compound  space group  functional  result
tetragonal Fe2CaSi2  #139  PBEsol  cell volume (Z = 2) 148.4 Å³
monoclinic InNa3S3  #15  r2SCAN+rVV10  cell volume 1376 Å³; number of formula units Z 8; volume per atom 24.58 Å³
tetragonal ZnRh3W2  #123  r²SCAN  cell volume 85.20 Å³; number of atoms in the cell 6
trigonal CuBaSeO6  #149  GAM  cell volume (9 atoms) 130.4 Å³
hexagonal Rh3Re  #194  PET-OMAD-S (machine-learned potential)  cell volume (Z = 2) 109.2 Å³; volume per atom 13.65 Å³
orthorhombic AgMo  #51  PBE  cell volume 65.92 Å³; number of formula units Z 2; volume per atom 16.48 Å³
rhombohedral Be3CoV2  #166  r²SCAN  cell volume (hexagonal axes, 18 atoms) 181.6 Å³
monoclinic Au2AgKSe2  #12  HSE06  cell volume 740.2 Å³; number of atoms in the cell 24
CaYPt2  P4/mmm  PET-OMat-S (machine-learned potential)  cell volume (Z = 1) 86.51 Å³; volume per atom 21.63 Å³
tetragonal ZnAu3Sc2Mg2  #115  LDA  cell volume 135.5 Å³; number of atoms in the cell 8
BeCdHg2Te4  I-4  PET-OMat-S (machine-learned potential)  cell volume (Z = 2) 520.4 Å³; volume per atom 32.52 Å³
tetragonal Sn4CuNi  #123  r²SCAN  cell volume (6 atoms) 126.8 Å³